Au3La3Sb4 [I-43d, no. 220]; r²SCAN+rVV10; conventional cell volume: 1049 Å³; number of atoms in the cell: 40
Ta3Hf2B6 [Cmmm, no. 65]; DFT (r2SCAN); conventional cell volume (Z = 2): 245.7 Å³; volume per atom: 11.17 Å³
Zn2CdSe3 [P3m1, no. 156]; Stillinger-Weber (force field); conventional cell volume: 145.8 Å³; number of atoms in the cell: 6
NiPtGe [Pmmn, no. 59]; PET-MAD-S 1.6 (machine-learned potential); conventional cell volume: 83.44 Å³; number of atoms in the cell: 6; volume per atom: 13.91 Å³